First-principles data

Task: estimate the r2SCAN result for BaCu2Sn in R-3m.
Answer: EFG tensor eigenvalue Vzz for Ba -10.0 ×10²¹ V/m², EFG asymmetry parameter η at the Ba site 0.00, abs(CQ) for Ba 57.2 MHz, position of the highest-frequency peak in the barium NQR spectrum 28.6 MHz, EFG tensor eigenvalue Vzz for Cu 6.23 ×10²¹ V/m² and EFG asymmetry parameter η at the Cu site 0.00

Q: What does r2SCAN give for PbLuAuS3 in Cmcm?
A: The EFG tensor eigenvalue Vzz for Pb is 27.9 ×10²¹ V/m², the EFG asymmetry parameter η at the Pb site is 0.33, the EFG tensor eigenvalue Vzz for Lu is 10.6 ×10²¹ V/m², the EFG asymmetry parameter η at the Lu site is 0.03, the abs(CQ) for Lu is 895 MHz and the position of the highest-frequency peak in the lutetium NQR spectrum is 192 MHz.

Task: estimate the r2SCAN result for Zn3Ag2Ba in No. 191.
Answer: EFG tensor eigenvalue Vzz for Ba 7.31 ×10²¹ V/m², EFG asymmetry parameter η at the Ba site 0.00, abs(CQ) for Ba 41.7 MHz, position of the highest-frequency peak in the barium NQR spectrum 20.9 MHz, EFG tensor eigenvalue Vzz for Ag -6.43 ×10²¹ V/m² and EFG asymmetry parameter η at the Ag site 0.00

Q: What does r2SCAN+U+rVV10 give for Mn3Sb2O4I4 in No. 64?
A: The EFG tensor eigenvalue Vzz for Sb is -38.4 ×10²¹ V/m², the EFG asymmetry parameter η at the Sb site is 0.53, the abs(CQ) for Sb is 504 MHz and the position of the highest-frequency peak in the antimony NQR spectrum is 144 MHz.

Q: What does r2SCAN+rVV10 give for NaVTe2 in C2/m?
A: The EFG tensor eigenvalue Vzz for Na is -0.42 ×10²¹ V/m², the EFG asymmetry parameter η at the Na site is 0.05, the abs(CQ) for Na is 1.06 MHz, the position of the highest-frequency peak in the sodium NQR spectrum is 0.532 MHz, the EFG tensor eigenvalue Vzz for V is -5.61 ×10²¹ V/m² and the EFG asymmetry parameter η at the V site is 0.84.

Q: What does r2SCAN give for Ni4CaSbAs2 in No. 123?
A: The EFG tensor eigenvalue Vzz for As is 15.1 ×10²¹ V/m², the EFG asymmetry parameter η at the As site is 0.00, the abs(CQ) for As is 114 MHz and the position of the highest-frequency peak in the arsenic NQR spectrum is 56.9 MHz.

Task: estimate the r2SCAN+rVV10 result for SnRbP2S7 in No. 5.
Answer: EFG tensor eigenvalue Vzz for P 3.41 ×10²¹ V/m² and EFG asymmetry parameter η at the P site 0.31

Task: estimate the r2SCAN result for InNb14Ta in No. 123.
Answer: EFG tensor eigenvalue Vzz for In -0.50 ×10²¹ V/m², EFG asymmetry parameter η at the In site 0.00, abs(CQ) for In 9.32 MHz and position of the highest-frequency peak in the indium NQR spectrum 1.55 MHz